Computed values

| Crystal | Space group | Case | Theory | Remark | Result |
|---|---|---|---|---|---|
| In3SbSe2 | Immm | under an applied pressure of 0.5 GPa | PET-OMat-S (machine-learned potential) | - | lowest zone-center optical phonon frequency (negative if imaginary) 20.16 cm^-1 |
| Nb2Pd2Pt | Immm | - | r2SCAN meta-GGA | - | d_NN(Nb–Pd) 2.76 angstrom; shortest Pt–Pt bond length 2.78 angstrom |
| Cu2AlBSe4 | I-4 | - | strained cells' levels (r2SCAN, without spin-orbit coupling) | - | deformation potential Ξ of the conduction band 7.0 eV |
| β-Si3N4 | P63/m | Ge–vacancy complex (Ge_Si–V_N) | PBE0 | - | pairing energy (energy released on pairing) for (Ge_Si-V_N)^{•••} formed from Ge_Si^{×} + V_N^{•••} 0.24 eV; pairing energy (energy released on pairing) for (Ge_Si-V_N)^{•} formed from Ge_Si^{×} + V_N^{•} 1.04 eV; pairing energy (energy released on pairing) for (Ge_Si-V_N)^{×} formed from Ge_Si^{×} + V_N^{×} 1.17 eV; pairing energy (energy released on pairing) for (Ge_Si-V_N)′ formed from Ge_Si^{×} + V_N′ 1.21 eV; pairing energy (energy released on pairing) for (Ge_Si-V_N)′′ formed from Ge_Si^{×} + V_N′′ 1.52 eV; pairing energy (energy released on pairing) for (Ge_Si-V_N)′′′ formed from Ge_Si′′ + V_N′ 1.18 eV |
| ZnNi2Sb | Fm-3m | using the MgNi2Sb cell parameters | OFR2 | - | mean density of states in a window of roughly ±0.2 eV centred on E_F 0.378 states/eV per atom; mean carrier speed at the Fermi energy 6.485 10⁵ m/s; maximum local spin moment 0.000 Bohr magnetons |
| GeMo2O7 | P21 | - | r2SCAN+rVV10 | the magnetic order is undecided | maximum on-site magnetic moment 0.09 Bohr magnetons; volume magnetization μ_0M 0.00 T; abs(P(E_F)) 1 %; FM stabilisation energy against the most favourable competing order 0.0 meV per magnetic atom |
| La2Zr2O7(010) | Cmc21 | outermost layer LaO, subsurface O | r2SCAN meta-GGA | - | surface energy per unit area 0.86 J/m2 |
| Sr3Sb2Te2S4 | R-3m | - | HSE06 with spin-orbit coupling, on the junction's k-mesh | - | computed bandgap of the junction crystal including SOC 1.02 eV |
| WNi2 | Immm | - | r2SCAN+rVV10 | - | formation energy per atom -0.04 eV atom⁻¹ |
| CdO2 | Pa-3 | on the lattice of MgO2 | r2SCAN meta-GGA | - | computed band gap 2.41 eV |
| NdCd (110) deposited on LaZn (110) | - | - | r2SCAN+rVV10 | - | work of interfacial separation 2.05 J/m2; minimum interfacial distance 3.19 angstrom; contact potential difference Φ(film) − Φ(substrate) 0.49 eV |
| YNbCo | P4/mmm | - | r2SCAN meta-GGA | - | atomic volume 19.2 Å³/atom |